Computed values

Compound, Method, Remark, Electron barrier [eV], Hole barrier [eV]
cobalt arsenide/4H-SiC(0001) interface, r²SCAN with HSE06 band edges, this method failed its lab check, 1.38, 1.76